At the DFT-r2SCAN level, tetragonal Ni5AgSe (space group P4/mmm, #123) shows a unit-cell volume (Z = 1) of 88.68 Å³.
According to r2SCAN+D3(BJ)-ATM, monoclinic TaRh2 (space group P2_1/m, #11) has a unit-cell volume of 89.36 Å³ and a number of atoms in the cell of 6.
According to DFT-r2SCAN, Heusler LaAg2In has a unit-cell volume (16 atoms) of 373.4 Å³.
At the r2SCAN+rVV10 level, NaLuTe2 (space group P-3m1) shows a unit-cell volume (4 atoms) of 120.8 Å³.